Computed values

ZrSiS–single-layer GaTe interface by r2SCAN+rVV10 => unrelaxed work of separation W$_{sep}$ 0.289 J/m^2, interlayer spacing at the contact 3.285 Å, contact work function 4.808 eV, ΔE$_{vac}$ on adding the sheet -0.123 eV
P42/nmc ZrO2(100) on Fd-3m Si(100) by r2SCAN+rVV10 with HSE06 band edges => valence-band edge of ZrO$_2$ above that of Si -3.96 eV, conduction-band edge of ZrO$_2$ above that of Si 0.615 eV [expt.: the interface of Si with ZrO2: valence band offset 2.95 eV (Si's edge is the higher, film, XPS), conduction band offset 1.4 eV (ZrO2's edge is the higher, derived from measured valence band offset, photoemission)]
rhombohedral Bi, holes in the valence band by HSE06 + spin-orbit coupling => thermopower at 600 K for a doping level of 1e+18 cm⁻³ -46 μV/K, thermopower at 600 K for a doping level of 1e+19 cm⁻³ -20 μV/K, thermopower at 600 K for a doping level of 1e+20 cm⁻³ 177 μV/K, thermopower at 600 K for a doping level of 1e+21 cm⁻³ 120 μV/K
monoclinic C$_{10}$H$_8$I$_2$N$_2$Pt (space group C2/c, no. 15), pressure: 0.5 GPa by r2SCAN+D3(BJ)-ATM (remark: doubtful) => electron effective mass 2.70 mₑ
rhombohedral SrBi$_3$Fe$_3$TiO$_{12}$ (space group R3, no. 146) by r2SCAN+U => volume 12.4 Å³/atom
CoCuAl2 (space group Fm-3m) by PBEsol+SOC => DOS within ~0.2 eV of E$_F$ 0.520 states/eV per atom
rhombohedral Zr$_3$VCo$_8$ (space group R3m, no. 160) by r²SCAN => formation energy from the elements -0.16 eV/atom
orthorhombic Ag(O$_2$)F (space group C222$_1$, no. 20) by r²SCAN => formation energy from the elements -0.53 eV/atom
CuMn2AlTe4 (space group I-42m) by a learned potential, quasi-harmonic to first order, on a structure that the potential relaxed and DFT didn't => MLIP-predicted CLTE at T = 300 K, averaged over the three axes 6.1 ppm/K, mean linear thermal expansion coefficient from 300 to 1000 K predicted by a machine-learning potential 6.5 ppm/K, average Grüneisen parameter at 300 K from a machine-learning potential 0.65, (∂P/∂T)_V at 300 K from a machine-learned interatomic potential 0.88 MPa/K, lattice thermal expansion coefficient (1/a)(da/dT) at 300 K with an ML potential 8.9 ppm/K, linear thermal expansion coefficient along the b axis at 300 K from a machine-learned potential 8.9 ppm/K
tetragonal Ba$_2$SrPd$_4$Sb$_3$ (space group P-4m2, no. 115), Sb-121 Moessbauer spectrometry by r2SCAN+rVV10 => average Mössbauer isomer shift (IS) referenced to InSb 1.33 mm/s
HfGe2 (space group P6222), (11-21) surface by r²SCAN => γ$_{surf}$ 1.38 J/m^2
tetragonal zircon BiVO4 (space group I41/amd) by r²SCAN => bulk elastic modulus 125 GPa [expt.: BiVO4 (C2/c): bulk modulus 150 GPa]